First-principles data

strontium yttrium gold sulfide SrYAuS3 in #63 by r2SCAN => energy above hull 90 meV/atom, cohesive energy 4.82 eV/atom, density 5.68 g/cm³, formation energy with spin-orbit coupling -1.784 eV/atom
yttrium vanadium oxide Y2V2O7 in #2, (010) face, O termination above YO by r²SCAN+U => moment within spheres of topmost atoms (V) 0.74 μB
cubic InP(110) covered by fcc Pt(111), coincidence cell 4 by r²SCAN+rVV10 => shortest distance across 2.20 Å, interface dipole 1.70 eV
cesium lead erbium chloride CsPbErCl6 in #149 by r²SCAN+rVV10 => hole mass (in the ab plane) 7.2 m_e, hole mass (along c) 24 m_e
zirconium cobalt germanide Zr3Co4Ge4 in #71 by PBEsol (remark: without LO-TO splitting) => highest zone-center phonon frequency 306 cm⁻¹
lead zirconium titanium oxide Pb3ZrTi2O9 in #8, holes by HSE06 + SOC => Seebeck coefficient at 600 K (doping 1e+18 per cm³) 580 μV/K, Seebeck coefficient at 600 K (doping 1e+19 per cm³) 383 μV/K, Seebeck coefficient at 600 K (doping 1e+20 per cm³) 193 μV/K, Seebeck coefficient at 600 K (doping 1e+21 per cm³) 52 μV/K
diamond-cubic C, hafnium interstitial migration, q = 0 by RPA+ on r²SCAN's orbitals => migration barrier (in all three dimensions) 3.33 eV
scandium indium nitride ScInN2 in #156, -1.5% strain applied along the [1-100] axis by PBEsol on HSE06 bands + SOC => electron mobility at 300 K (mean over directions) 699.5 cm²/(V s), electron mobility at 300 K (along the stress) 855.0 cm²/(V s), electron mobility at 300 K (across the stress, on average) 621.8 cm²/(V s), hole mobility at 300 K (mean over directions) 27.76 cm²/(V s), hole mobility at 300 K (along the stress) 57.97 cm²/(V s), hole mobility at 300 K (across the stress, on average) 12.65 cm²/(V s)